{"compound": "perovskite SrBiO₃", "system": "H at an interstitial site, at the chemical potentials of the host's decomposition phases", "method": "r2SCAN with HSE06 band edges", "remark": "further charges may be stable", "E_f(q = +1, E_F = E_VBM) [eV]": 0.21, "E_f(q = -1, E_F = E_VBM) [eV]": 1.93}
{"compound": "Ga₂₇As₂₆N", "space_group": "P1", "system": "Mg-for-Ga substitution, lattice site 1a (0.7 0.38 0.38), growth environment most favourable for its incorporation", "method": "r2SCAN with HSE06 band edges", "E_f(q = 0, E_F = E_VBM) [eV]": 0.51, "E_f(q = -1, E_F = E_VBM) [eV]": 0.54}
{"compound": "TiSn₉O₂₀", "space_group": "C2/m", "system": "interstitial O, defect formation energy minimized over growth conditions", "method": "r2SCAN with HSE06 band edges", "E_f(q = +2, E_F = E_VBM) [eV]": 2.37, "E_f(q = +1, E_F = E_VBM) [eV]": 2.44, "E_f(q = 0, E_F = E_VBM) [eV]": 3.32, "E_f(q = -1, E_F = E_VBM) [eV]": 6.41, "E_f(q = -2, E_F = E_VBM) [eV]": 9.62}
{"compound": "CuCdAlTe3", "space_group": "Cm", "system": "Li on Cd's site, in the growth that favours it most", "method": "r2SCAN+rVV10 with HSE06 band edges", "E_f(q = 0, E_F = E_VBM) [eV]": 0.42, "E_f(q = -1, E_F = E_VBM) [eV]": 0.57}
{"compound": "Ba(N3)2", "space_group": "P21/m", "system": "O on N's site, site 2e at 0.78 0.25 0.58, in equilibrium with the phases into which the crystal would decompose", "method": "r2SCAN with HSE06 band edges", "remark": "further charges may be stable", "E_f(q = +1, E_F = E_VBM) [eV]": 0.89, "E_f(q = 0, E_F = E_VBM) [eV]": 2.83, "E_f(q = -1, E_F = E_VBM) [eV]": 5.61}
{"compound": "HgCd₂SeS₂", "space_group": "Cmc2₁", "system": "Cd vacancy, defect formation energy minimized over growth conditions", "method": "r2SCAN+rVV10 with HSE06 band edges", "E_f(q = +4, E_F = E_VBM) [eV]": 1.07, "E_f(q = +2, E_F = E_VBM) [eV]": 0.84, "E_f(q = +1, E_F = E_VBM) [eV]": 1.70, "E_f(q = 0, E_F = E_VBM) [eV]": 1.86, "E_f(q = -2, E_F = E_VBM) [eV]": 3.27}
{"compound": "CaCo2O4", "space_group": "Pnma", "system": "Ca vacancy, in the growth that favours it most", "method": "r2SCAN with HSE06 band edges", "E_f(q = -2, E_F = E_VBM) [eV]": 5.10}
{"compound": "Hg2CdZnS4", "space_group": "I-42m", "system": "S vacancy, in the growth that favours it most", "method": "r2SCAN with HSE06 band edges", "remark": "further charges may be stable", "E_f(q = +2, E_F = E_VBM) [eV]": -0.40, "E_f(q = 0, E_F = E_VBM) [eV]": 1.27}
{"compound": "ordered Zr₀.₅Ti₀.₅O₂", "space_group": "P2/c", "system": "N-for-O substitution, Wyckoff site 4g, x = 0.26, y = 0.44, z = 0.99, growth conditions minimizing the defect's E_form", "method": "r2SCAN with HSE06 band edges", "remark": "further charges may be stable", "E_f(q = +3, E_F = E_VBM) [eV]": -3.18, "E_f(q = +2, E_F = E_VBM) [eV]": -1.11, "E_f(q = +1, E_F = E_VBM) [eV]": 0.81, "E_f(q = 0, E_F = E_VBM) [eV]": 2.80, "E_f(q = -1, E_F = E_VBM) [eV]": 4.36}
{"compound": "LaCuTeS", "space_group": "P2₁/c", "system": "Mg-for-Cu substitution, defect formation energy minimized over growth conditions", "method": "r2SCAN with HSE06 band edges", "E_f(q = +1, E_F = E_VBM) [eV]": 0.34, "E_f(q = 0, E_F = E_VBM) [eV]": 1.40}
{"compound": "SrLaInO₄", "space_group": "Pca2₁", "system": "La vacancy, defect formation energy minimized over growth conditions", "method": "r2SCAN with HSE06 band edges", "E_f(q = +3, E_F = E_VBM) [eV]": 3.43, "E_f(q = +1, E_F = E_VBM) [eV]": 3.63, "E_f(q = 0, E_F = E_VBM) [eV]": 4.46, "E_f(q = -2, E_F = E_VBM) [eV]": 6.19, "E_f(q = -3, E_F = E_VBM) [eV]": 7.50}
{"compound": "Ca₂HfO₄", "space_group": "Pbam", "system": "interstitial Hf, defect formation energy minimized over growth conditions", "method": "r2SCAN with HSE06 band edges", "remark": "further charges may be stable", "E_f(q = +2, E_F = E_VBM) [eV]": -2.90, "E_f(q = +1, E_F = E_VBM) [eV]": 1.25, "E_f(q = 0, E_F = E_VBM) [eV]": 6.34}
{"compound": "YSiSe₃", "space_group": "P2₁/c", "system": "Se vacancy, Wyck. 4e, frac. coords 0.28 0.69 0.93, defect's lowest-energy growth limit", "method": "r2SCAN with HSE06 band edges", "remark": "further charges may be stable", "E_f(q = +2, E_F = E_VBM) [eV]": 0.20, "E_f(q = +1, E_F = E_VBM) [eV]": 0.92, "E_f(q = 0, E_F = E_VBM) [eV]": 1.61, "E_f(q = -1, E_F = E_VBM) [eV]": 3.99, "E_f(q = -2, E_F = E_VBM) [eV]": 6.09, "E_f(q = -3, E_F = E_VBM) [eV]": 8.55}
{"compound": "C₁₁H₁₆Cl₃N₅Pd", "space_group": "P1̄", "system": "Se-for-Cl substitution, chemical potentials from equilibrium with the compound's decomposition products, position 2i, (x, y, z) = (0.05, 0.89, 0.79)", "method": "r2SCAN+rVV10 with HSE06 band edges", "E_f(q = +1, E_F = E_VBM) [eV]": 0.28, "E_f(q = 0, E_F = E_VBM) [eV]": 0.66, "E_f(q = -1, E_F = E_VBM) [eV]": 2.87}
{"compound": "1T-TiS₂", "system": "Nb-for-Ti substitution, defect formation energy minimized over growth conditions", "method": "r2SCAN+rVV10 with HSE06 band edges", "E_f(q = +1, E_F = E_VBM) [eV]": -0.02, "E_f(q = 0, E_F = E_VBM) [eV]": 0.33}
{"compound": "Ag2ZnSiSe4", "space_group": "I-4", "system": "Ag on Zn's site, in the growth that favours it most", "method": "r2SCAN with HSE06 band edges", "E_f(q = 0, E_F = E_VBM) [eV]": 0.79, "E_f(q = -1, E_F = E_VBM) [eV]": 1.13}
{"compound": "DyMoO4Cl", "space_group": "C2/m", "system": "Dy vacancy, in the growth that favours it most", "method": "r2SCAN with HSE06 band edges", "E_f(q = +1, E_F = E_VBM) [eV]": 5.51, "E_f(q = 0, E_F = E_VBM) [eV]": 6.63, "E_f(q = -1, E_F = E_VBM) [eV]": 6.70, "E_f(q = -2, E_F = E_VBM) [eV]": 8.58, "E_f(q = -3, E_F = E_VBM) [eV]": 10.85}
{"compound": "Ca₂BiGaO₆", "space_group": "P2₁/c", "system": "Mg-for-Ga substitution, at the chemical potentials of the host's decomposition phases", "method": "r2SCAN with HSE06 band edges", "remark": "further charges may be stable", "E_f(q = -1, E_F = E_VBM) [eV]": 2.48}
{"compound": "double perovskite Sr₂ZnMoO₆", "space_group": "I4/m", "system": "La-for-Sr substitution, defect formation energy minimized over growth conditions", "method": "r2SCAN with HSE06 band edges", "remark": "further charges may be stable", "E_f(q = +1, E_F = E_VBM) [eV]": -2.96, "E_f(q = 0, E_F = E_VBM) [eV]": 0.06}
{"compound": "LiCuCO₃", "space_group": "P2₁/c", "system": "Cu vacancy, defect formation energy minimized over growth conditions", "method": "r2SCAN with HSE06 band edges", "remark": "further charges may be stable", "E_f(q = 0, E_F = E_VBM) [eV]": 0.12, "E_f(q = -1, E_F = E_VBM) [eV]": 1.13}
{"compound": "stannite Cu₂ZnGeS₄", "space_group": "I4̄2m", "system": "Ge antisite on the Zn site, defect formation energy minimized over growth conditions", "method": "r2SCAN with HSE06 band edges", "remark": "further charges may be stable", "E_f(q = +2, E_F = E_VBM) [eV]": 0.12, "E_f(q = +1, E_F = E_VBM) [eV]": 0.49, "E_f(q = 0, E_F = E_VBM) [eV]": 1.11}
{"compound": "1T-ZrS₂", "system": "Ni-for-Zr substitution, defect formation energy minimized over growth conditions", "method": "r2SCAN+rVV10 with HSE06 band edges", "remark": "further charges may be stable", "E_f(q = 0, E_F = E_VBM) [eV]": 1.94, "E_f(q = -1, E_F = E_VBM) [eV]": 2.73, "E_f(q = -2, E_F = E_VBM) [eV]": 3.81}
{"compound": "Ba₁₃Sn₈Si₆As₂₂", "space_group": "I4̄2m", "system": "Sm-for-Sn substitution, defect formation energy minimized over growth conditions", "method": "r2SCAN+rVV10 with HSE06 band edges", "E_f(q = +1, E_F = E_VBM) [eV]": 1.03, "E_f(q = 0, E_F = E_VBM) [eV]": 1.88, "E_f(q = -1, E_F = E_VBM) [eV]": 2.88}
{"compound": "ordered Cd₀.₂Zn₀.₈Te₀.₈Se₀.₂", "space_group": "Imm2", "system": "Zn vacancy, Wyckoff 4d, x = 0, y = 0.4, z = 0.03, most favourable chemical potentials for this defect", "method": "r2SCAN+rVV10 with HSE06 band edges", "remark": "further charges may be stable", "E_f(q = -1, E_F = E_VBM) [eV]": 1.99, "E_f(q = -2, E_F = E_VBM) [eV]": 2.68}
{"compound": "Cu₆NbVTe₈", "space_group": "P4̄2m", "system": "Ti-for-Nb substitution, defect formation energy minimized over growth conditions", "method": "r2SCAN+rVV10 with HSE06 band edges", "E_f(q = 0, E_F = E_VBM) [eV]": 0.34, "E_f(q = -1, E_F = E_VBM) [eV]": 0.41}
{"compound": "bixbyite Sc₂O₃", "system": "S-for-O substitution, defect formation energy minimized over growth conditions", "method": "r2SCAN with HSE06 band edges", "remark": "further charges may be stable", "E_f(q = +4, E_F = E_VBM) [eV]": -4.39, "E_f(q = +2, E_F = E_VBM) [eV]": -1.49, "E_f(q = 0, E_F = E_VBM) [eV]": 2.30}
{"compound": "Bi2Mg4O9", "space_group": "P-3c1", "system": "interstitial Bi, in equilibrium with the phases into which the crystal would decompose", "method": "r2SCAN with HSE06 band edges", "remark": "further charges may be stable", "E_f(q = +3, E_F = E_VBM) [eV]": -2.33, "E_f(q = +2, E_F = E_VBM) [eV]": -0.56, "E_f(q = +1, E_F = E_VBM) [eV]": 1.82, "E_f(q = 0, E_F = E_VBM) [eV]": 4.63}
{"compound": "AlF₃", "space_group": "Cmcm", "system": "interstitial Al, defect formation energy minimized over growth conditions", "method": "r2SCAN with HSE06 band edges", "E_f(q = +3, E_F = E_VBM) [eV]": -13.11, "E_f(q = +2, E_F = E_VBM) [eV]": -8.39, "E_f(q = +1, E_F = E_VBM) [eV]": -4.13, "E_f(q = 0, E_F = E_VBM) [eV]": 4.36, "E_f(q = -1, E_F = E_VBM) [eV]": 14.73}
{"compound": "RbYO₂", "space_group": "R3̄m", "system": "Cl-for-O substitution, defect formation energy minimized over growth conditions", "method": "r2SCAN with HSE06 band edges", "remark": "further charges may be stable", "E_f(q = 0, E_F = E_VBM) [eV]": 4.22}
{"compound": "Ca₆SnO₈", "space_group": "Fm3̄m", "system": "Al-for-Sn substitution, defect formation energy minimized over growth conditions", "method": "r2SCAN with HSE06 band edges", "remark": "further charges may be stable", "E_f(q = -1, E_F = E_VBM) [eV]": 3.37}
{"compound": "Lu₂O₃", "space_group": "Ia3̄", "system": "interstitial Lu, defect formation energy minimized over growth conditions", "method": "r2SCAN with HSE06 band edges", "remark": "further charges may be stable", "E_f(q = +3, E_F = E_VBM) [eV]": -7.75, "E_f(q = +2, E_F = E_VBM) [eV]": -3.95, "E_f(q = +1, E_F = E_VBM) [eV]": 0.47, "E_f(q = 0, E_F = E_VBM) [eV]": 5.79}
{"compound": "CuAlGeS₄", "space_group": "I4̄", "system": "Al antisite on the Cu site, defect formation energy minimized over growth conditions", "method": "r2SCAN with HSE06 band edges", "E_f(q = +2, E_F = E_VBM) [eV]": -1.16, "E_f(q = 0, E_F = E_VBM) [eV]": 2.55, "E_f(q = -1, E_F = E_VBM) [eV]": 4.88, "E_f(q = -2, E_F = E_VBM) [eV]": 7.60, "E_f(q = -3, E_F = E_VBM) [eV]": 10.60, "E_f(q = -4, E_F = E_VBM) [eV]": 13.62}